Calculated properties

According to r²SCAN, the (001) surface of LuFe2Si2 (I4/mmm) has an adsorption energy of whole NH3 in r2SCAN of -1.09 eV.